First-principles data

Crystal & Space group & Functional & Net moment [μB/formula unit] \\
\hline
Mo3MgC3 & Pm-3m & r2SCAN & 0.00 \\
Sr2Ta2W2O13 & I4/mmm & r2SCAN & 0.00 \\
MnLiAsO & Pmma & BEEF-vdW & 0.00 \\
BiRhSn11Ge3O32 & Fmm2 & HSE06 & 0.00 \\
PtZn2O4 & Imma & PBE & 0.00 \\
MoNbHf & P4_122 & PBE & 0.00 \\
lead(II) hydroxide & P-3m1 & r²SCAN+rVV10 & 0.00 \\
SnGaCo & F-43m & r2SCAN & 0.00 \\